We ran SevenNet-l3i5 (machine-learned potential) on RbTlI2O6 [Pm] and found that its unit cell volume (Z = 1) is 197.5 Å³ and its volume per atom is 19.75 Å³.
We ran r2SCAN+rVV10 on monoclinic Cs<sub>2</sub>KGaI<sub>4</sub> [P2/m, No. 10] and found that its unit cell volume (8 atoms) is 375.4 Å³ and its volume per atom is 46.92 Å³.
When monoclinic TlHgO [C2/m, No. 12] is calculated with r2SCAN+rVV10, the unit cell volume (Z = 4) is 276.2 Å³.
We ran optB88-vdW on orthorhombic Hf<sub>3</sub>NbC<sub>4</sub> [Cmmm, No. 65] and found that its unit cell volume is 192.7 Å³ and its number of atoms in the cell is 16.
We ran HSE06+D3 on orthorhombic SbOF [Pca2<sub>1</sub>, No. 29] and found that its unit cell volume is 188.4 Å³ and its number of atoms in the cell is 12.
We ran r²SCAN on cubic AgW [Pm-3m, No. 221] and found that its unit cell volume is 32.70 Å³ and its number of formula units Z is 1.
We ran rev-vdW-DF2 on monoclinic HfSn<sub>2</sub>PtTe<sub>8</sub> [P2/m, No. 10] (remark: doubtful: it relaxed to a cell whose proportions differ from the given one's by over 8%) and found that its unit cell volume is 363.0 Å³ and its number of formula units Z is 1.
When tetragonal Au<sub>4</sub>Ga<sub>3</sub> [I4/mmm, No. 139] is calculated with r²SCAN, the unit cell volume is 243.0 Å³ and the number of atoms in the cell is 14.
We ran GGA-PBEsol on tetragonal Sc<sub>8</sub>In [I4/mmm, No. 139] and found that its unit cell volume is 417.1 Å³ and its number of formula units Z is 2.
When tetragonal MgLaPd<sub>2</sub>Ga [I-4m2, No. 119] is calculated with LDA, the unit cell volume (Z = 2) is 193.4 Å³.
When Ca2NpTaN5 [Cmc21] is calculated with r²SCAN, the unit cell volume is 521.6 Å³ and the number of atoms in the cell is 36.
When Cd4ZnTe5 [Cm] is calculated with Stillinger-Weber (force field), the unit cell volume is 655.6 Å³ and the number of atoms in the cell is 20.
When triclinic Zn<sub>15</sub>SnSi<sub>8</sub>O<sub>32</sub> [P1, No. 1] is calculated with r2SCANh, the unit cell volume (Z = 1) is 707.8 Å³.
We ran vdW-DF-cx on zinc-blende SnC and found that its unit cell volume is 132.2 Å³, its number of atoms in the cell is 8 and its volume per atom is 16.53 Å³.
We ran GGA-PBEsol on cubic K<sub>3</sub>Sb and found that its unit cell volume (Z = 4) is 586.4 Å³.
We ran r2SCANh on monoclinic Ba<sub>3</sub>PoO<sub>6</sub> [P2<sub>1</sub>/c, No. 14] and found that its unit cell volume is 358.8 Å³ and its number of formula units Z is 2.
We ran HSE06 on Cu3Pt [Pm-3m] and found that its unit cell volume is 51.28 Å³, its number of atoms in the cell is 4 and its volume per atom is 12.82 Å³.
We ran r2SCAN+rVV10 on trigonal NbMo<sub>2</sub>Se<sub>4</sub>Te<sub>2</sub> [P3m1, No. 156] and found that its unit cell volume (Z = 1) is 210.9 Å³.
When hexagonal Mg<sub>2</sub>PtP [P6<sub>3</sub>/mmc, No. 194] is calculated with GGA-PBEsol, the unit cell volume is 134.2 Å³ and the number of atoms in the cell is 8.
We ran Stillinger-Weber (force field) on rhombohedral Cd<sub>2</sub>Hg<sub>2</sub>ZnSe<sub>5</sub> [R3m, No. 160] and found that its unit cell volume (hexagonal axes) is 802.7 Å³ and its number of atoms in the cell is 30.
We ran r2SCAN+rVV10 on hexagonal Sr<sub>2</sub>NiCuSb<sub>2</sub> [P-6m2, No. 187] and found that its unit cell volume (6 atoms) is 152.1 Å³.
When cubic LiGaGe [F-43m, No. 216] is calculated with GGA-PBEsol, the unit cell volume (Z = 4) is 209.4 Å³.
We ran r²SCAN on tetragonal SrMn<sub>2</sub>Co<sub>2</sub>GaAl<sub>2</sub>As [P4mm, No. 99] and found that its unit cell volume (9 atoms) is 147.5 Å³.
We ran HSE06 on orthorhombic W<sub>2</sub>Pd<sub>3</sub>Pt<sub>3</sub> [C222, No. 21] and found that its unit cell volume (Z = 2) is 237.1 Å³.